stumpflite (PtSb), (10-10) surface plane, Sb-terminated, with 2 Pt beneath by r2SCAN meta-GGA → mean tensile surface stress (τ_11 + τ_22)/2 0.9 N/m